Calculated properties

Formula; Symmetry; Method; Remark; Result
Sc2PdIn; Fm-3m; DFT-PBE; -; total spin moment per formula unit 0.00 μB
GdCuO2; R-3m; hybrid DFT (HSE06); other calculations of this phase find no net moment; net magnetic moment 7.0 μB/formula unit